Simulation summary

crystal & space group & system & theory & force from third-order IFCs as % of that from second-order IFCs at classical thermal displacements & percentage contribution of four-phonon processes to the scattering of heat-carrying phonons & percentage contribution of tunneling to thermal conductivity \\
\hline
rhombohedral Nd1 Rb1 Se2 & No. 166 & T = 300 K & r2SCAN+rVV10 & 22 & 10 & 2 \\
rhombohedral ordered Hg0.5Zn0.5Te & No. 160 & T = 300 K & r2SCAN+rVV10 & 24 & 33 & 5 \\
rhombohedral Cr1 O6 Sc3 & No. 148 & T = 300 K & r2SCAN+U & 13 & 2 & 4 \\
tetragonal lanthanum vanadate (LaVO4) & No. 125 & T = 600 K & r2SCAN & 21 & 9 & 15 \\
cubic Ga1 Rh1 Ru1 Ti1 & No. 216 & T = 300 K & r2SCAN & 11 & 10 & 0.00 \\
double perovskite Sr2TmSbO6 & - & T = 600 K & r2SCAN & 20 & 16 & 27 \\
YSi3N5 & P212121 & at 300 K & r2SCAN & 11 & 13 & 13 \\
monoclinic Se4 V5 & No. 12 & T = 300 K & r2SCAN & 17 & 4 & 1 \\